Simulation summary

rhombohedral Mg4 S1 Se1 Te2 (R3m) | DFT-PBEsol | V/N 28.6 Å³/atom
InHfF6 (Fm-3m) | r2SCAN shifted to the HSE06 gap | direct optical absorption coefficient α at λ = 589 nm 0.00 per μm
monoclinic Cs1 H2 O4 P1 (P2_1/m) | HSEsol, Reuss's bound, as under hydrostatic pressure | bulk elastic modulus 22 GPa
rhombohedral Pd2 Y3 Zn7 (R-3m) | DFT-r2SCAN | bulk elastic modulus 91 GPa